Simulation summary

formula; symmetry; functional; distance to the convex hull [meV/atom]; cohesive energy Ec [eV per atom]; total density of states (TDOS) at EF [per eV per atom]; band value of the electronic specific heat coefficient [mJ/(mol K²)]; ρ_calc [g cm⁻³]
MgAl4; Immm; r2SCAN meta-GGA; 32; 3.19; 0.38; 4.50; 2.57
LaY2Ru2; P4/mbm; r2SCAN meta-GGA; 116; 5.16; 0.46; 5.40; 7.50
Mg2Pd4Zn3; C2/m, no. 12; r2SCAN meta-GGA; 36; 3.27; 0.27; 5.67; 8.40
YMnRhGe2; I-4m2; r2SCAN meta-GGA; 0.0; 4.92; 0.35; 4.15; 7.43